First-principles data

## TiMoN2 (P-3m1)
DFT-PBE results
volume of the conventional unit cell: 39.49 Å³
number of formula units Z: 1

## wurtzite HgTe (P63mc)
DFT-r2SCAN results
volume of the conventional unit cell: 142.5 Å³
number of atoms in the cell: 4

## ordered Sc0.75Al0.25N (P21/m)
DFT-PBEsol results
volume of the conventional unit cell: 168.0 Å³
number of atoms in the cell: 16

## As3 Ga1 In3 Sb1 (Pm)
CAM-B3LYP+SOC results
volume of the conventional unit cell (8 atoms): 226.7 Å³
volume per atom: 28.34 Å³

## Al2 Mo3 Si4 (C2)
PET-MAD-S 1.6 (machine-learned potential) results
volume of the conventional unit cell (18 atoms): 249.0 Å³
volume per atom: 13.83 Å³

## zircon-type LuVO4 (I41/amd)
SevenNet-0 (machine-learned potential) results
volume of the conventional unit cell: 313.9 Å³
number of formula units Z: 4

## α-diantimony tetroxide
r2SCANh results
volume of the conventional unit cell: 309.8 Å³
number of atoms in the cell: 24

## Ta1 Ti1 (P21/m)
DFT-r2SCAN results
volume of the conventional unit cell: 211.4 Å³
number of formula units Z: 6
volume per atom: 17.62 Å³

## Al6 As2 N3 P1 (P31m)
DFT-HSE06 results
volume of the conventional unit cell (Z = 1): 186.7 Å³

## SnGeS2Se2 (C2)
DFT-PBEsol results
volume of the conventional unit cell (12 atoms): 325.4 Å³
volume per atom: 27.12 Å³

## MgP2 (Pna21)
DFT-r2SCAN results
volume of the conventional unit cell: 277.3 Å³
number of formula units Z: 4

## technetium mononitride (TcN) (Pm-3m)
DFT-PBEsol results
volume of the conventional unit cell (Z = 3): 63.89 Å³